According to r2SCAN+U, Cu2NiWO5 (P21/m) has a cell volume V of 243.5 Å³, a number of formula units Z of 2 and a volume per atom of 13.53 Å³.

According to PET-OMat-S (machine-learned potential), MnCo4Ni8 (C2/m) has a cell volume V (26 atoms) of 284.4 Å³.

At the r2SCAN level, Mn3As (Cmcm) (remark: not the ground state) shows a cell volume V of 252.5 Å³, a number of formula units Z of 4 and a volume per atom of 15.78 Å³.

According to PBE, Li13Zn5Si2 (R3m) has a cell volume V (hexagonal axes, 60 atoms) of 902.4 Å³.

According to PBEsol, Ag4SrSb2 (R-3m) has a cell volume V (hexagonal axes) of 471.7 Å³ and a number of atoms in the cell of 21.

According to r2SCAN, Na2MnTeO6 (R3) has a cell volume V (hexagonal axes, 30 atoms) of 358.2 Å³.

At the PBE+D3(BJ) level, PtTe (Fm-3m) shows a cell volume V of 166.9 Å³ and a number of atoms in the cell of 8.

At the MACE-MPA-0 (machine-learned potential) level, EuAg2Au3 (P6/mmm) shows a cell volume V (Z = 1) of 130.5 Å³.

According to TM, Pd2Zn3 (P-3m1) (remark: doubtful: the cell isn't fully relaxed) has a cell volume V (5 atoms) of 77.92 Å³.

According to r2SCAN+U, Ba2Ce2U3O11 (R-3m) has a cell volume V (hexagonal axes, Z = 3) of 860.8 Å³.

At the HSEsol level, Pb11CdSn4Te16 (Cm) shows a cell volume V (Z = 2) of 2071 Å³.

According to MACE-MPA-0 (machine-learned potential), AgCd2AlTe4 (Amm2) has a cell volume V (Z = 4) of 1102 Å³.